DFT results

r2SCAN meta-GGA predicts that columbite-type MgV2O6 (Pbcn) has a per-axis rms displacement of Mg atoms from equilibrium at 298 K of 0.081 Å, a per-axis rms displacement of V atoms from equilibrium at 298 K of 0.064 Å and a per-axis rms displacement of O atoms from equilibrium at 298 K of 0.077 Å.